DFT results

compound	space group	case	method	remark	result
Pt2AgZn	P4/mmm	-	r2SCAN	-	calculated VBM–CBM gap 0.00 eV
Sn₂ZnO₅	Cmcm	Al on the Sn site (Al_{Sn})	r2SCAN with HSE06 band edges	-	E_ZPL (electron capture, initial charge 0) 1.66 eV; lattice relaxation energy for electron capture by the 0 charge state 0.96 eV; mean phonon energy ħω for electron capture at q = 0 63 meV; lower limit on the Huang–Rhys factor for electron capture by a center of charge 0 15.2; classical barrier for electron capture by multiphonon emission at a center of charge 0 0.13 eV; vertical emission energy for radiative electron capture by the 0 state 0.70 eV
Pnma BaCu2Se2(001) on Pnma YF3(010)	-	-	r2SCAN+rVV10 with HSE06 band edges	-	band offset VBM(film) − VBM(substrate) 6.98 eV; band offset CBM(film) − CBM(substrate) -1.64 eV
Al2TaNbO8	P-1	-	B3PW91	-	calculated VBM–CBM gap 5.17 eV
Mg₃Cs₄H₁₀	Cmce	H vacancy defect (Vac_{H}), 8f (0, 0.26, 0.35)	DD-RSH-CAM	-	(0/1+) CTL above the VBM 3.60 eV; (0/1+) CTL below the CBM 2.05 eV; (1-/0) CTL above the VBM 4.76 eV; (1-/0) CTL below the CBM 0.89 eV
V₄W₃Ta₂	P3̄m1	-	r2SCAN	-	volume 15.1 Å3/atom
Ca3Fe2Ga2O10	Pc	-	r2SCAN+U	-	N_V (300 K) 1.1e+20 per cm³; E(VB) − E(VB−1) in the spin channel of the valence-band maximum 0.00 eV; absolute VBM↑–VBM↓ separation 0.36 eV
C15H14N4O6	P-1	-	r2SCAN+rVV10	-	distance to the convex hull 439 meV per atom; cohesive energy 4.85 eV atom⁻¹; density 1.61 g/cm^3
ZnIn₂Te₄ (zinc indium telluride)	P4̄2m	-	r2SCAN and r2SCAN+rVV10	signs depend on the cell's orientation	lattice contribution to the linear electro-optic coefficient r41 -0.95 pm/V; lattice contribution to the linear electro-optic coefficient r63 0.29 pm/V
RbAuThS3	Cmcm	-	HSE06	-	calculated min. direct gap 3.15 eV; calculated energy gap including spin-orbit interaction 3.12 eV; calculated spin-orbit-corrected direct band-gap energy 3.12 eV
AlCoNa₂O₄	R3̄m	-	r2SCAN	-	elastic shear modulus 105 GPa; Young modulus 257 GPa
Ca₇Sb₃O₂	I4/mmm	-	r2SCAN	-	bulk resistivity times mean free path along the axis where the product is largest 190 ×10⁻¹⁶ Ω m²
LaLi₃As₂	P3̄m1	600 K	r2SCAN	-	cubic anharmonicity of the forces at classical thermal amplitudes as a percentage of the harmonic term 26; four-phonon scattering as a percentage of all scattering of heat-carrying phonons 23; 100 × κ_C/(κ_P + κ_C) 15
Ni₂AsSe₂	P6₃/mmc	-	r2SCAN+rVV10	-	E_form -0.34 eV atom⁻¹
NaCmTiO₄	P4/nmm	-	r2SCAN shifted to the HSE06 gap	-	direct absorption edge (α = 1 μm⁻¹) 3.93 eV; calculated absorption onset relative to the band gap 0.38 eV; direct absorption edge (α = 10 μm⁻¹) 5.19 eV; direct absorption coefficient at 589 nm 0.00 per μm; maximum theoretical PV efficiency for a 0.5-micrometer-thick absorber (direct absorption only) 0.4 %
Zn₄Pt₂La₃	C2/m	-	r2SCAN	-	distance between nearest zinc atoms 2.56 Å; shortest Pt–Zn distance 2.60 Å; shortest La–Pt distance 3.13 Å; shortest La–Zn distance 3.15 Å
rock-salt MgO(100) covered by bcc K(100)	-	-	r2SCAN+rVV10 with HSE06 band edges	this method failed a lab check: a barrier's change between two metals on one substrate	Φ_Bn 2.22 eV; Φ_Bp 4.48 eV
AlTi₄Ge₇	I4̄m2	-	r2SCAN	-	reflectance (λ = 450 nm) 53 %; reflectance (λ = 550 nm) 55 %; reflectance (λ = 633 nm) 54 %; reflectance (λ = 650 nm) 54 %
EuAg5	F-43m	-	MACE-MPA-0 (machine-learned potential)	-	lowest zone-center optical phonon frequency (negative if imaginary) 42.92 cm-1
PtNiMg₄La₂	Amm2	-	r2SCAN	-	elastic shear modulus 24.4 GPa; Young modulus 64.3 GPa; Poisson ratio (ν) 0.32; density 5.69 g/cm^3; bulk modulus 58.5 GPa; universal anisotropy index A^U 2.1
alpha-gallium telluride	-	-	HSE06 + spin-orbit coupling	-	intrinsic S at 900 K -240 uV/K
K8TiAs4	Fd-3m	-	r2SCAN+rVV10	-	volume 33.8 Å3/atom
InZr₂N	R3m	-	r2SCAN	-	lowest zone-center optical phonon frequency (negative if imaginary) 84.64 cm-1
Al₂Ni₄La₃	C2/m	-	r2SCAN	-	hyperbolic window width 0.00 eV; mean ε2 over 800–2500 nm (interband only, no Drude term) 41
C₇H₁₃BF₃N	P2₁/m	-	r2SCAN+rVV10	-	E_form -0.64 eV atom⁻¹
PtCsF₆	R3̄m	-	HSE06	-	calculated VBM–CBM gap 1.43 eV
Cr₂Cu₂Ba₅O₇Te₂	I4/mmm	(112) slab, on: cation	r2SCAN	with the H2O split	H₂O adsorption energy at a metal or metalloid cation site -2.52 eV; adsorption energy difference (CO minus H₂O) at a metal or metalloid cation site 1.35 eV
VPS₄	C2/m	-	r2SCAN+rVV10	-	Néel temperature T_N 30 K; mean-field critical temperature 86 K; Weiss temperature θ_W -104 K; energy span of the magnon dispersion 20 meV; maximum magnon velocity 11 km/s; lowest spin-wave speed c_min 3.3 km/s
InBa₃As₃	Pnma	-	r2SCAN+rVV10	-	V_zz(In) -5.52 ×10²¹ V/m²; In-site field-gradient asymmetry parameter 0.42; absolute value of eQV_zz/h at the indium nucleus 103 MHz; highest-frequency In NQR line 16.9 MHz
Cs₂IF₇	C2/c	-	r2SCAN	-	shortest I–F distance 2.01 Å; shortest Cs–F distance 2.97 Å
Pt₉YCa₂	R3̄m	-	r2SCAN	-	Im ε_inter at ħω = 0.5 eV 72; Im ε_inter at ħω = 0.75 eV 58; Im ε_inter at ħω = 1 eV 49; Im ε_inter at ħω = 1.25 eV 41; Im ε_inter at ħω = 1.5 eV 35; Im ε_inter at ħω = 2 eV 21
MgCd7Te8	F-43m	-	r2SCAN+rVV10 and r2SCAN	-	electron Fröhlich coupling constant 0.336; stabilisation energy of the electron polaron 7.2 meV; polaron mass for electrons 0.11 m_0; Fröhlich coupling constant α for holes 0.796; hole-polaron binding energy E_b 17 meV; polaronic hole mass 0.75 m_0